When TmCrTeO6 (P-31c) is calculated with r2SCAN+U, the heat capacity C_v at 50 K is 21.6 J/(mol K), the heat capacity C_v at 100 K is 58.5 J/(mol K), the heat capacity C_v at 200 K is 122.4 J/(mol K), the heat capacity C_v at 298 K is 162.0 J/(mol K), the heat capacity C_v at 600 K is 205.2 J/(mol K) and the heat capacity C_v at 1000 K is 216.9 J/(mol K).
We ran r2SCAN on Al5As3S3 (No. 25) and found that its heat capacity C_v at 50 K is 51 J/(mol K), its heat capacity C_v at 100 K is 119 J/(mol K), its heat capacity C_v at 200 K is 202 J/(mol K), its heat capacity C_v at 298 K is 236 J/(mol K), its heat capacity C_v at 600 K is 264 J/(mol K) and its heat capacity C_v at 1000 K is 271 J/(mol K).